Simulation summary

formula; symmetry; system; functional; remark; result
2H-aluminum nitride; -; substitutional Zn impurity at the Al site neighboring a substitutional O impurity at the N site; r²SCAN; -; "Eb (energy released on pairing) for (O_N–Zn_Al)⁺ from O_N⁺ + Zn_Al⁰ 0.46 eV; Eb (energy released on pairing) for (O_N–Zn_Al)⁰ from O_N⁺ + Zn_Al⁻ 1.09 eV"
monoclinic zirconia; P21/c, monoclinic; substitutional Sr impurity at the Zr site neighboring a substitutional Al impurity at the Zr site; HSE; -; "Eb (energy released on pairing) for Fermi level in the middle of the gap 0.24 eV; Eb (energy released on pairing) for Fermi level at the conduction band minimum 0.24 eV"
monoclinic InGaZnO4 (IGZO); P2/m, monoclinic; H interstitial neighboring a H interstitial, ordered arrangement of the alloy atoms; r²SCAN; -; Eb (energy released on pairing) for (H_i–H_i)²⁺ from H_i⁺ + H_i⁺ -0.34 eV
alpha-quartz germanium dioxide; P3121, trigonal; substitutional P impurity at the Ge site neighboring a substitutional Hf impurity at the Ge site; HSE; -; Eb (energy released on pairing) for (Hf_Ge–P_Ge)⁺ from Hf_Ge⁰ + P_Ge⁺ 0.36 eV
monoclinic gallium oxide; -; substitutional Li impurity at the Ga site neighboring a substitutional Be impurity at the Ga site; HSE; the host may rearrange around Be_Ga–Li_Ga(+2); Eb (energy released on pairing) for (Be_Ga–Li_Ga)²⁺ from Be_Ga⁺ + Li_Ga⁺ 0.58 eV
zircon-type ZrSiO4; -; substitutional N impurity at the O site neighboring a substitutional N impurity at the O site; PBE0; "N_O–N_O(+4) may not be converged; the host may rearrange around N_O–N_O(+4)"; Eb (energy released on pairing) for (N_O–N_O)⁴⁺ from N_O²⁺ + N_O²⁺ 3.20 eV
sinoite (disilicon dinitride oxide); -; Si vacancy neighboring a substitutional F impurity at the O site; PBE0; "F_O–v_Si(-3) may not be converged; the host may rearrange around v_Si(-2); v_Si can rearrange into a lower defect"; Eb (energy released on pairing) for (F_O–V_Si)³⁻ from F_O⁻ + V_Si²⁻ 5.05 eV
hexagonal La2O3; P-3m1; N on O's site next to Sr on La's site; r²SCAN; -; "Eb (energy released on pairing) for (N_O–Sr_La)⁻ from N_O⁰ + Sr_La⁻ -0.01 eV; Eb (energy released on pairing) for (N_O–Sr_La)²⁻ from N_O⁻ + Sr_La⁻ -0.24 eV"
cubic Sc2O3; Ia-3; Al on Sc's site next to a vacancy of Sc; r²SCAN; "the host may rearrange around Al_Sc–v_Sc(+2); the host may rearrange around v_Sc(+2); a lower state of v_Sc(+2) may be missing"; Eb (energy released on pairing) for (Al_Sc–V_Sc)²⁺ from Al_Sc⁰ + V_Sc²⁺ 0.54 eV
α-quartz silica; -; Si vacancy neighboring a substitutional S impurity at the O site; HSE; -; Eb (energy released on pairing) for (S_O–V_Si)⁰ from S_O⁰ + V_Si⁰ 6.76 eV
monoclinic hafnium oxide; -; substitutional Sn impurity at the Hf site neighboring a substitutional Ca impurity at the Hf site; HSE; "the host may rearrange around Ca_Hf–Sn_Hf(0); the host may rearrange around Ca_Hf(0)"; Eb (energy released on pairing) for (Ca_Hf–Sn_Hf)⁰ from Ca_Hf⁰ + Sn_Hf⁰ 0.32 eV
zinc-blende InP; F-43m; Cd on In's site next to a vacancy of In; HSE; "Cd_In–v_In can rearrange into a lower defect; v_In can rearrange into a lower defect"; Eb (energy released on pairing) for (Cd_In–V_In)³⁻ from Cd_In⁻ + V_In²⁻ -0.36 eV